Computed values

ellisite (Tl3AsS3) in R3m, No. 160 by DFT (r2SCAN) -> cell volume V (hexagonal axes, Z = 3) 580.2 Å³
Mo12Sn3Pb in Fm-3, No. 202 by PET-OMat-S (machine-learned potential) -> cell volume (Z = 4) 1076 Å³
TaNbMoP3 in P-6, No. 174 by DFT (PBEsol) -> unit cell volume (Z = 1) 90.26 Å³
CaAgAu2Al2 in P-3m1, No. 164 by DFT (r2SCAN) -> unit cell volume 118.3 Å³, number of atoms in the cell 6
MgZrF6 in Fm-3m by DFT (r2SCAN) -> unit-cell volume 508.2 Å³, number of atoms in the cell 32
Zr2N2Se in P-3m1, No. 164 by DFT (r2SCAN) -> conventional cell volume (Z = 1) 76.80 Å³
In13Ge2B2As15S64 in P1, No. 1 by r²SCAN+rVV10 -> volume of the conventional unit cell 2356 Å³, number of atoms in the cell 96
Fe3Sn2 in R-3m by MACE-MPA-0 (machine-learned potential) -> volume of the conventional unit cell (hexagonal axes, Z = 6) 488.2 Å³